Formula & Space group & Theory & Result \\
\hline
Cs$_3$CrF$_6$ & C2/m & r2SCAN+U shifted to the HSE06 gap & refractive index n (λ → ∞) 1.51; electronic contribution to the dielectric constant 2.29; n(589 nm) 1.52; zero-frequency electronic birefringence Δn(0) 0.000; double refraction for 589 nm light 0.001; Abbe number 79 \\
CrVO$_4$ & Imma & r2SCAN+U shifted to the HSE06 gap & refractive index n (λ → ∞) 2.53; electronic contribution to the dielectric constant 6.39; n(589 nm) 2.73; zero-frequency electronic birefringence Δn(0) 0.299; double refraction for 589 nm light 0.390; energy at which direct absorption first reaches 1 per micrometre 2.62 eV \\
Pb$_5$O$_4$(SO$_4$) & P2$_1$/c & r2SCAN shifted to the HSE06 gap & refractive index n (λ → ∞) 2.13; electronic contribution to the dielectric constant 4.52; n(589 nm) 2.21; zero-frequency electronic birefringence Δn(0) 0.037; double refraction for 589 nm light 0.042; Abbe number 17 \\
FrEuCl$_3$ & I4/mcm & r2SCAN+rVV10 shifted to the HSE06 gap & refractive index n (λ → ∞) 1.68; electronic contribution to the dielectric constant 2.82; n(589 nm) 1.72; zero-frequency electronic birefringence Δn(0) 0.005; double refraction for 589 nm light 0.007; Abbe number 22 \\
BiIn2TaO8 & Cmmm & r2SCAN shifted to the HSE06 gap & refractive index n (λ → ∞) 2.20; electronic contribution to the dielectric constant 4.85; n(589 nm) 2.38; zero-frequency electronic birefringence Δn(0) 0.254; double refraction for 589 nm light 0.260; energy at which direct absorption first reaches 1 per micrometre 2.25 eV \\
K3Sb7O9S3 & P63 & r2SCAN shifted to the HSE06 gap & refractive index n (λ → ∞) 2.19; electronic contribution to the dielectric constant 4.82; n(589 nm) 2.38; zero-frequency electronic birefringence Δn(0) 0.026; double refraction for 589 nm light 0.042; energy at which direct absorption first reaches 1 per micrometre 2.68 eV \\
Sr$_2$Ti$_2$As$_2$OF$_2$ & I4/mmm & r2SCAN shifted to the HSE06 gap & refractive index n (λ → ∞) 4.24; electronic contribution to the dielectric constant 17.9; n(589 nm) 2.75; zero-frequency electronic birefringence Δn(0) 2.255; double refraction for 589 nm light 0.086; energy at which direct absorption first reaches 1 per micrometre 0.69 eV \\
K2GeVF6 & P-1 & r2SCAN+U shifted to the HSE06 gap & refractive index n (λ → ∞) 1.61; electronic contribution to the dielectric constant 2.58; n(589 nm) 1.63; zero-frequency electronic birefringence Δn(0) 0.005; double refraction for 589 nm light 0.005; Abbe number 30 \\
Rb$_2$CrCl$_3$F & Immm & r2SCAN+U+rVV10 shifted to the HSE06 gap & refractive index n (λ → ∞) 1.65; electronic contribution to the dielectric constant 2.73; n(589 nm) 1.68; zero-frequency electronic birefringence Δn(0) 0.126; double refraction for 589 nm light 0.173; Abbe number 22 \\
CsFeF4 & P4/nmm & r2SCAN+U shifted to the HSE06 gap & refractive index n (λ → ∞) 1.56; electronic contribution to the dielectric constant 2.44; n(589 nm) 1.58; zero-frequency electronic birefringence Δn(0) 0.027; double refraction for 589 nm light 0.030; Abbe number 44 \\
Ba$_6$CeO$_8$ & Fm$\bar{3}$m & r2SCAN shifted to the HSE06 gap & refractive index n (λ → ∞) 1.85; electronic contribution to the dielectric constant 3.44; n(589 nm) 1.89; Abbe number 33; energy at which direct absorption first reaches 1 per micrometre 4.57 eV; calculated absorption onset relative to the band gap 0.43 eV \\
Ba$_2$GdRuO$_6$ & Fm$\bar{3}$m & r2SCAN shifted to the HSE06 gap & refractive index n (λ → ∞) 2.28; electronic contribution to the dielectric constant 5.18; n(589 nm) 2.43; energy at which direct absorption first reaches 1 per micrometre 2.96 eV; calculated absorption onset relative to the band gap 0.77 eV; energy at which direct absorption first reaches 10 per micrometre 3.00 eV \\